Simulation summary

Within BEEF-vdW, diamond cubic Si is found to have a unit-cell volume (8 atoms) of 162.8 Å³ and a volume per atom of 20.35 Å³.
Within r²SCAN+rVV10, PdCl2 in P-1, triclinic is found to have a unit-cell volume (12 atoms) of 269.9 Å³.
Within DFT-r2SCAN, CdZn2Sr3Ba3Ge3 in Imm2, orthorhombic is found to have a unit-cell volume (Z = 2) of 753.8 Å³.
Within DFT-PBEsol, CdSnAsBi in I212121 is found to have a unit-cell volume of 515.6 Å³ and a number of atoms in the cell of 16.